Formula; Method; Superconducting critical temperature T_c (anisotropic Migdal–Eliashberg) [K]; measured
fcc platinum; anisotropic Eliashberg theory in PBEsol; 1.0; superconducting temperature = 0.0019 K (only powdered Pt superconducts)